First-principles data

ferroelectric orthorhombic HfO2(210)/TiAl(101); r2SCAN+rVV10 (remark: this method missed its lab check); film's through-thickness static dielectric constant κ: 19.6
amorphous SiO2 on 4H-SiC(0001), slab 3 of 3; r2SCAN+rVV10 (remark: not checked against measurements); film's through-thickness static dielectric constant κ: 3.91